Calculated properties

formula  space group  case  theory  remark  result
Sc5Ni4Ir  P4/mmm  -  DFT (r2SCAN)  -  elastic constant (C11) 199 GPa; elastic constant (C12) 88.7 GPa; elastic constant (C13) 93.4 GPa; elastic constant (C33) 193 GPa; elastic constant (C44) 56.4 GPa; elastic constant (C66) 55.8 GPa
Rb2LiVBr6  C2/m  -  r2SCAN+U+rVV10  -  largest spin moment within a sphere 1.84 μB
BaRh2Sn  R-3m  -  optB88-vdW  -  volume 25.2 Å³ per atom
C14H28CoN2O16P4  P-1  -  r2SCAN+rVV10  -  bulk over shear modulus 1.89; longitudinal sound speed 4.10 km/s; transverse sound speed 2.29 km/s; mean sound speed 2.54 km/s; Debye temperature 362 K; minimum lattice thermal conductivity 1.1 W/(m K)
C20H12FeN8Pd  P-1  -  r2SCAN+rVV10  -  electrons per atom (filled shells, N 2p) 3.3; band centre from the valence band top (filled shells, N 2p) -4.88 eV; electrons per atom (filled shells, H 1s) 0.7; band centre from the valence band top (filled shells, H 1s) -6.85 eV
Ag2HfIn  Fm-3m  -  Meep, on r2SCAN  -  wire-grid extinction ratio at 365 nm 35.0 dB; wire-grid transmittance at 365 nm 65 %
ScFeCoP2  I-4m2  -  DFT (r2SCAN)  -  absorption of a small sphere in water (400 to 700 nm) 15 μm²/μm³; absorption of a small sphere in water (700 to 1350 nm) 6.4 μm²/μm³
BaGeTeO6  P312  -  DFT (r2SCAN)  -  electrons per atom (filled shells, Te 5s) 0.7; band centre from the valence band top (filled shells, Te 5s) -9.01 eV; electrons per atom (filled shells, Te 5p) 1.3; band centre from the valence band top (filled shells, Te 5p) -4.64 eV; electrons per atom (filled shells, O 2p) 5.1; band centre from the valence band top (filled shells, O 2p) -1.86 eV
Ba2HgS3  Pnma  -  r2SCAN+rVV10  -  bulk over shear modulus 1.84; longitudinal sound speed 3.78 km/s; transverse sound speed 2.12 km/s; mean sound speed 2.36 km/s; Debye temperature 232 K; minimum lattice thermal conductivity 0.49 W/(m K)
Co2Pt  P-3m1  -  hybrid DFT (HSE06)  doubtful: the run may have ended in a false, metastable or unconverged electronic or spin state  volume 13.3 Å³ per atom
K2MnS2  Ibam  -  r2SCAN+rVV10  -  elastic constant (C11) 42.9 GPa; elastic constant (C12) 25.8 GPa; elastic constant (C13) 20.0 GPa; elastic constant (C22) 54.0 GPa; elastic constant (C23) 11.6 GPa; elastic constant (C33) 62.4 GPa
Ba2Cr2OSe2F2  I4/mmm  -  DFT (r2SCAN)  -  mean spins with what they induce (Cr) 3.86 μB
Y3Mg2Au3Sn  Amm2  -  DFT (r2SCAN)  -  interband ε2 (3 eV) 12; interband ε2 (5 eV) 5.9
CuMgRhF6  P42nm  -  hybrid DFT (HSE06)  -  electronic permittivity 4.47; refractive index 2.11; birefringence 0.297; reflectance below the gap 0.128; electronic polarisability 13.6 Å³ per formula unit
V15W  Cmmm  -  PET-MAD-S 1.6 (machine-learned potential)  -  shear modulus (Hill average) 29.99 GPa; Young's modulus (Hill average) 83.63 GPa; Poisson's ratio (Hill average) 0.394
P6/mmm MgB2(10-10) on P-3m1 SnSe2(0001)  -  -  r2SCAN+rVV10  -  shortest distance across 2.06 Å; interface dipole -0.836 eV
Cr2RuC  R3m  -  DFT (r2SCAN)  -  plasma frequency 3.34 eV; rms Fermi velocity 2.50 ×10⁵ m/s; resistivity times mean free path 12.1 ×10⁻¹⁶ Ω m²; lowest plasma frequency 2.39 eV; highest plasma frequency 3.73 eV; resistivity times mean free path along best axis 9.95 ×10⁻¹⁶ Ω m²
Z-phase CrTaN  P4/nmm  -  DFT (PBEsol)  -  net magnetic moment 0.00 μB per atom
InSBr  P3m1  -  r2SCAN+rVV10 shifted to the HSE06 gap  -  refractive index at long wavelengths 2.27; electronic permittivity 5.17; refractive index at 589 nm 2.38; birefringence at long wavelengths 0.082; birefringence at 589 nm 0.087; Abbe number 15
Ag2SnSeS2  Cmc21  Sb_Sn center  r2SCAN+rVV10 with HSE06 band edges  -  zero phonon line (hole capture at charge 0) 0.53 eV; relaxation energy (hole capture at charge 0) 0.17 eV; mean phonon energy (hole capture at charge 0) 18 meV; lower bound on the Huang Rhys factor (hole capture at charge 0) 10.0; classical barrier to nonradiative capture (hole capture at charge 0) 0.18 eV; emission peak if radiative (hole capture at charge 0) 0.36 eV
NaCo2InF8  Cmmm  -  r2SCAN+U  -  quadrupole coupling size (Co) 95.6 MHz; highest NQR line (Co) 20.5 MHz; field gradient Vzz (In) 5.03 ×10²¹ V/m²; field gradient's asymmetry (In) 0.39; quadrupole coupling size (In) 93.9 MHz; highest NQR line (In) 15.5 MHz
ordered ZrAsTe0.5S0.5  Imm2  -  DFT (r2SCAN)  -  states at the Fermi level per eV per atom of its element (Zr 4d) 0.11; states at the Fermi level per eV per atom of its element (As 4s) 0.001; states at the Fermi level per eV per atom of its element (As 4p) 0.063; states at the Fermi level per eV per atom of its element (Te 5s) 0.001; states at the Fermi level per eV per atom of its element (Te 5p) 0.058; states at the Fermi level per eV per atom of its element (S 3p) 0.037
Pd3In2  P63/mmc  -  DFT (r2SCAN)  -  absorption of a small sphere in water (400 to 700 nm) 18 μm²/μm³; absorption of a small sphere in water (700 to 1350 nm) 3.8 μm²/μm³
WRu3  P63/mmc  -  PBEsol + SOC  -  electron phonon coupling lambda 0.71; three lowest branches share of lambda 18 %; superconducting temperature 5.8 K; superconducting temperature anisotropic 6.2 K; superconducting temperature by McMillan's formula 6.2 K; superconducting temperature by Allen and Dynes formula 6.3 K
KAg2OsCl8  P-1  -  hybrid DFT (HSE06)  -  computed band gap 0.56 eV
ordered CdSe0.2S0.8  R3m  Se_Cd center, 3a site (0, 0, 0.8), most favorable growth conditions for the defect  r2SCAN+rVV10 with HSE06 band edges  further charges may be stable  formation energy with Fermi level in mid gap 1.82 eV
K2Mn3V2O8(CO3)  P63/m  -  r2SCAN+U  -  highest phonon frequency 1487 cm-1; highest longitudinal phonon frequency at gamma 1461 cm-1; mean phonon frequency 393 cm-1; Debye temperature of the mean phonon frequency 754 K; widest phonon gap 345 cm-1; zero point energy 73.1 meV/atom
ordered Mg0.5Zn0.5Pd3  P4/mmm  -  DFT (r2SCAN)  -  mean Bader basin volume (Mg) 5.3 Å³; mean Bader basin volume (Pd) 17.0 Å³; mean Bader basin volume (Zn) 11.2 Å³
TlPt2Se3  P-3m1  -  DFT (r2SCAN)  -  rms displacement at 298 K (Tl, c) 0.130 Å; rms displacement at 298 K (Tl, perpendicular to c) 0.142 Å; rms displacement at 298 K (Pt, c) 0.132 Å; rms displacement at 298 K (Pt, perpendicular to c) 0.084 Å; rms displacement at 298 K (Se, c) 0.129 Å; rms displacement at 298 K (Se, perpendicular to c) 0.095 Å
CaCu4Al2  I4/mmm  -  DFT (r2SCAN)  -  colour CIELAB (L*) 79; colour CIELAB (a*) 11; colour CIELAB (b*) -2; colour CIELAB (C*) 11
Hg3SeS2  Cc  electron transport  r2SCAN + SOC  The undoped crystal's own electrons and holes change the coefficient by 10 μV/K or more up to 10¹⁸ per cm³ at 300 K, up to 10¹⁹ at 600 K and up to 10¹⁹ at 900 K, and the second set's often at heavier doping and lower temperature too. Those values hang on the overlap, and on giving electrons and holes the same relaxation time. r2SCAN can close a real gap  highest power factor over relaxation time (300 K) 0.69 ×10¹⁰ W/(m K² s); highest power factor over relaxation time (600 K) 2.3 ×10¹⁰ W/(m K² s); highest power factor over relaxation time (900 K) 4.7 ×10¹⁰ W/(m K² s)
Co4AlS8  F-43m  -  DFT (r2SCAN)  -  density 3.98 g/cm³